Calculated properties

InNbI₆ in R3̄ by r2SCAN+rVV10 -> unit cell volume (hexagonal axes) 866.4 Å³, number of atoms in the cell 24, volume per atom 36.10 Å³
Na₄MoN₂S₂ in P1̄ by r²SCAN -> unit cell volume 363.3 Å³, number of formula units Z 2
ordered Zr₀.₂₅Ti₁.₇₅N in Amm2 by r²SCAN -> unit cell volume 306.3 Å³, number of atoms in the cell 24
TaNi5 in F-43m by HSE -> unit cell volume 276.0 Å³, number of atoms in the cell 24, volume per atom 11.50 Å³
Nb₂GaSb₃ in P4̄m2 by GGA-PBEsol -> unit cell volume 119.6 Å³, number of formula units Z 1
Tl₃In₄GaI₈ in R3̄m by r2SCAN+rVV10 -> unit cell volume (hexagonal axes) 1946 Å³, number of atoms in the cell 48
ordered Al₀.₂₅Ga₀.₇₅As₀.₂₅P₀.₇₅ in R3m by GFN1-xTB (tight binding) -> unit cell volume (hexagonal axes, 24 atoms) 538.7 Å³
BaSr₂Zn in P4mm by r²SCAN -> unit cell volume 177.3 Å³, number of atoms in the cell 4